DFT results

Formula; Symmetry; Method; Result
monoclinic CmSbO₄; P2₁/c; r2SCAN shifted to the HSE06 gap; "real part of the refractive index at 589 nm with the electric field 13° off the a axis 2.03; 589 nm refractive index for polarization 23° off the c-axis 2.07; nb(589 nm) 2.08"
tetragonal InFeCu₂Te₄; I4̄; r2SCAN+rVV10 shifted to the HSE06 gap; "n⊥c (λ = 589 nm) 2.23; c-axis refractive index at 589 nm 2.13"
tetragonal Y₂O₂Se; I4/mmm; r2SCAN shifted to the HSE06 gap; "n⊥c (λ = 589 nm) 2.52; c-axis refractive index at 589 nm 2.26"
GdBrCl2; C2/m; r2SCAN+rVV10 shifted to the HSE06 gap; "589 nm refractive index for polarization 11° off the c-axis 1.74; real part of the refractive index at 589 nm with the electric field 31° off the a axis 1.77; nb(589 nm) 1.79"